r2SCAN gives Rb3Ru2O8 [R-3m] a cell volume V (hexagonal axes) of 719.9 Å³ and a number of atoms in the cell of 39.
TM gives Ta2N [P6_3/mmc] a conventional cell volume of 80.18 Å³, a number of formula units Z of 2 and a volume per atom of 13.36 Å³.
PBEsol gives rock salt NpS a conventional cell volume of 158.9 Å³, a number of atoms in the cell of 8 and a volume per atom of 19.86 Å³.
PBEsol predicts that La5YO9 [P31m] has a volume of the conventional unit cell of 232.6 Å³ and a number of formula units Z of 1.
r2SCAN gives VWN2 [Pmm2] a unit cell volume of 37.59 Å³ and a number of formula units Z of 1.
r2SCAN predicts that MgScSbO5 [P-1] has a conventional cell volume of 185.6 Å³ and a number of atoms in the cell of 16.
HSE06 gives WInO4 [P21/c] a volume of the conventional unit cell (Z = 2) of 143.9 Å³ and a volume per atom of 11.99 Å³.
r2SCAN gives Pb2GeO4 [P2_1/c] a cell volume of 452.5 Å³ and a number of formula units Z of 4.
r2SCAN gives FeGa3 [P4_2/mnm] a unit cell volume (Z = 4) of 248.4 Å³.
AM05 predicts that face-centered cubic Hf has a unit cell volume (4 atoms) of 86.41 Å³.
PET-OMat-S (machine-learned potential) gives W4Co [I4/m] a cell volume of 152.4 Å³ and a number of atoms in the cell of 10.
PBEsol gives Cu2B2S3Se [P1] a unit-cell volume (16 atoms) of 231.1 Å³.
MACE-MPA-0 (machine-learned potential) gives niggliite (PtSn) a conventional cell volume (Z = 2) of 83.72 Å³ and a volume per atom of 20.93 Å³.
HSE06+D3 gives PdS2 [P-3m1] a cell volume V of 48.54 Å³ and a number of atoms in the cell of 3.
PBEsol gives Na6OPo2 [P-3m1] a unit cell volume (9 atoms) of 220.1 Å³ and a volume per atom of 24.46 Å³.
MACE-MPA-0 (machine-learned potential) gives reidite-type HfSiO4 a unit cell volume of 238.2 Å³ and a number of atoms in the cell of 24.